Simulation summary

CeHg2Bi (P4/mmm) by r2SCAN (remark: the magnetic order is undecided) → net moment 0.00 μB/formula unit
AuAgRb2Br6 (I4/mmm) by r2SCAN+rVV10 → net magnetic moment 0.00 μB/formula unit
EuNiSn3 (I4mm) by BEEF-vdW (remark: another spin order may be lower) → magnetic moment per formula unit 6.93 μB
NdCs3O3 (C2/m) by r2SCAN+rVV10 (remark: 4f moments left out) → total magnetic moment per formula unit 0.00 μB